Q: What does DFT (r2SCAN) give for HfAu5 (Cmmm)?
A: The interband ε2 at 3 eV is 12 and the interband ε2 at 5 eV is 6.5.

Q: What does DFT (r2SCAN) give for SrPd5Ag7 (Imm2)?
A: The interband ε2 at 0.5 eV is 86, the interband ε2 at 0.75 eV is 55, the interband ε2 at 1 eV is 32, the interband ε2 at 1.25 eV is 20, the interband ε2 at 1.5 eV is 15 and the interband ε2 at 2 eV is 13.

Task: estimate the DFT (r2SCAN) result for Mo5B2P (I4/mcm).
Answer: interband ε2 at 3 eV 13 and interband ε2 at 5 eV 14

Task: estimate the DFT (r2SCAN) result for Ba2MgPt4Ga3 (P-4m2).
Answer: interband ε2 at 0.5 eV 68, interband ε2 at 0.75 eV 49, interband ε2 at 1 eV 31, interband ε2 at 1.25 eV 23, interband ε2 at 1.5 eV 16 and interband ε2 at 2 eV 15

Task: estimate the DFT (r2SCAN) result for Y2ZrIr4Ge3 (P-4m2).
Answer: interband ε2 at 3 eV 16 and interband ε2 at 5 eV 11

Q: What does DFT (r2SCAN) give for ordered Mg2.75Zn2.25Cu (Cmmm)?
A: The interband ε2 at 0.5 eV is 124, the interband ε2 at 0.75 eV is 81, the interband ε2 at 1 eV is 79, the interband ε2 at 1.25 eV is 50, the interband ε2 at 1.5 eV is 31 and the interband ε2 at 2 eV is 18.

Q: What does DFT (r2SCAN) give for ScCrRh2 (P4/mmm)?
A: The interband ε2 at 3 eV is 11 and the interband ε2 at 5 eV is 14.

Q: What does DFT (r2SCAN) give for YMg3Cu (I4mm)?
A: The interband ε2 at 3 eV is 10 and the interband ε2 at 5 eV is 2.8.